With DFT-PBEsol, we obtain for Mo2O3 (molybdenum oxide) (R-3c, no. 167) (under uniaxial strain of +1.5% in the [11-20] direction) a min. optical phonon freq. at Γ (imag. as negative) of 241.8 cm⁻¹.